Simulation summary

[r²SCAN+U] F9Ni2PbRb3 [P-3m1, #164]: electron effective mass = 3.80 m_0